Computed values

Mo₆NiPt in P4/mmm
functional: vdW-DF-cx
cell volume: 117.4 Å³
number of atoms in the cell: 8
volume per atom: 14.68 Å³

HgIn₄Te₃ in I4̄2m
functional: r2SCAN+rVV10
unit-cell volume (16 atoms): 597.0 Å³
volume per atom: 37.31 Å³

N₄OTi₅ in Immm
functional: r2SCAN
cell volume (20 atoms): 190.6 Å³

Au₂In₃PtY₃ in P6̄2m
functional: MACE-MPA-0 (machine-learned potential)
unit cell volume (9 atoms): 207.7 Å³
volume per atom: 23.08 Å³

GeMg₂P₄Sn in I4̄
functional: r2SCAN
cell volume: 376.3 Å³
number of atoms in the cell: 16

InGaB2N4 in I-42m
functional: PBEsol
cell volume (16 atoms): 146.1 Å³

BCu₂InTe₄ in I4̄
functional: PBEsol
volume of the conventional unit cell (Z = 2): 403.0 Å³

In2Te2Se in Imm2
functional: r2SCAN+rVV10
unit cell volume (10 atoms): 338.0 Å³

face-centered cubic aluminium
functional: PBEsol
volume of the unit cell (4 atoms): 64.75 Å³

silver gallate in P3m1
functional: MACE-MPA-0 (machine-learned potential)
volume of the unit cell (Z = 1): 48.70 Å³

ordered PtSn₀.₅Ge₀.₅ in Pmmn
functional: r2SCAN
volume of the unit cell (8 atoms): 149.2 Å³

Zn2SSe in Cm
functional: MACE-MPA-0 (machine-learned potential)
unit cell volume: 352.2 Å³
number of formula units Z: 4
volume per atom: 22.01 Å³